Calculated properties

With r2SCAN+rVV10, we obtain for Y$_3$BiSe$_6$ (yttrium bismuth selenide) (Cmc2$_1$) an energy above hull of 71 meV/atom, a cohesive energy of 4.86 eV/atom, a density of 5.81 g/cm³ and a formation energy with spin-orbit coupling of -1.658 eV/atom. Calculations on Mg2SiO4 (P-3m1) (at 600 K) with r2SCAN yield a lattice thermal conductivity of 4.8 W/(m K), an isotopically pure lattice thermal conductivity of 4.8 W/(m K), a lattice thermal conductivity in 100 nm grains of 4.2 W/(m K), a lattice thermal diffusivity of 1.4 mm²/s, an isochoric heat capacity of 3.52 MJ/(m³ K) and a heat capacity weighted anharmonic linewidth percent of frequency of 3.1. Calculations on SiC (111)B [F$\bar{4}$3m] with a hexagonal MoTe$_2$ (0001) overlayer with r2SCAN+rVV10 with HSE06 band edges yield a valence offset (film less substrate) of 0.07 eV and a conduction offset (film less substrate) of -0.94 eV. Calculations on KGaTi$_3$O$_8$ (potassium gallium titanium oxide) (P2/m) with r2SCAN, with faces that a learned potential relaxed and DFT didn't yield a formation energy of a 5 nm particle, from slabs that a learned potential relaxed and DFT didn't of -2.873 eV per atom.